Computed values

r²SCAN+rVV10 gives monoclinic La6SbP2Te3 (C2/m) a Te 5p partial density of states at the Fermi level per eV per Te atom of 0.063.

DFT (r2SCAN) predicts that hexagonal Mn2Ta9S6 (P-62m) has a Mn 3d partial density of states at the Fermi level per eV per Mn atom of 0.89, a Ta 5d partial density of states at the Fermi level per eV per Ta atom of 0.69 and a S 3p partial density of states at the Fermi level per eV per S atom of 0.079.